{"formula": "NaGaSSe", "sg": "P-6m2, hexagonal", "xc": "PBE+D3(BJ)", "unit cell volume [Å³]": 197.8, "number of formula units Z": 2, "volume per atom [Å³]": 24.72}
{"formula": "rock-salt BaO", "sg": "Fm-3m", "xc": "rigid-ion Morse (force field)", "unit cell volume [Å³]": 166.5, "number of formula units Z": 4}
{"formula": "half-Heusler LiMgSb", "xc": "DFT (r2SCAN)", "cell volume V [Å³]": 291.7, "number of atoms in the cell": 12}
{"formula": "ZrSe2", "sg": "I41/amd, tetragonal", "xc": "r2SCAN+D3(BJ)", "volume of the conventional unit cell (12 atoms) [Å³]": 314.8}